Calculated properties

Q: What does r2SCAN+U give for Sr<sub>2</sub>CoRhO<sub>5</sub> [#36]?
A: The largest local spin moment inside an integration sphere is 2.69 μ_B and the energy change from the most favourable altermagnetic order to the most favourable competing order is -73 meV per magnetic atom.

Q: What does r²SCAN give for Ni2InS3 [Pc]?
A: The largest local spin moment inside an integration sphere is 1.10 μ_B and the energy change from the most favourable altermagnetic order to the most favourable competing order is -14 meV per magnetic atom.

Q: What does r2SCAN+rVV10 give for La7RuCl12 [R-3]?
A: The largest local spin moment inside an integration sphere is 0.24 μ_B.

Task: estimate the r²SCAN result for Ti<sub>4</sub>CrC<sub>5</sub> [#166].
Answer: largest local spin moment inside an integration sphere 1.75 μ_B

Task: estimate the r²SCAN result for La<sub>5</sub>MgIr<sub>3</sub>O<sub>16</sub> [#2].
Answer: largest local spin moment inside an integration sphere 0.77 μ_B

Task: estimate the r2SCAN+U result for BiNiIrO<sub>6</sub> [#102].
Answer: largest local spin moment inside an integration sphere 1.68 μ_B and energy change from the most favourable altermagnetic order to the most favourable competing order -29 meV per magnetic atom

Task: estimate the r²SCAN result for YAmV2O8 [I-4m2].
Answer: largest local spin moment inside an integration sphere 5.39 μ_B

Task: estimate the r²SCAN result for alpha-Li<sub>2</sub>MnSnS<sub>4</sub>.
Answer: largest local spin moment inside an integration sphere 4.20 μ_B, mean spin-splitting energy over the uppermost 1 eV of the occupied bands 0.005 eV, average spin splitting in the lowest 1 eV of unoccupied states 0.004 eV and energy change from the most favourable altermagnetic order to the most favourable competing order -1.3 meV per magnetic atom

Task: estimate the r2SCAN+U result for clinopyroxene SrMnGe<sub>2</sub>O<sub>6</sub>.
Answer: largest local spin moment inside an integration sphere 4.25 μ_B

Q: What does r²SCAN give for VPd6Al [P4/mmm]?
A: The largest local spin moment inside an integration sphere is 1.59 μ_B.

Q: What does r2SCAN+U give for Ag3CrBr2F6 [P-1]?
A: The largest local spin moment inside an integration sphere is 1.76 μ_B.

Q: What does r2SCAN+rVV10 give for CuMnTeSe [#160]?
A: The largest local spin moment inside an integration sphere is 4.14 μ_B.

Q: What does r2SCAN+rVV10 give for RbUOS2 [P21/m]?
A: The largest local spin moment inside an integration sphere is 0.82 μ_B.

Task: estimate the r²SCAN result for CaLaY [#129].
Answer: largest local spin moment inside an integration sphere 0.09 μ_B

Task: estimate the r2SCAN+rVV10 result for V<sub>2</sub>Te<sub>3</sub> [#12].
Answer: largest local spin moment inside an integration sphere 1.65 μ_B

Task: estimate the r2SCAN+U result for VSF<sub>3</sub> [#14].
Answer: largest local spin moment inside an integration sphere 1.37 μ_B and energy change from the most favourable altermagnetic order to the most favourable competing order -11 meV per magnetic atom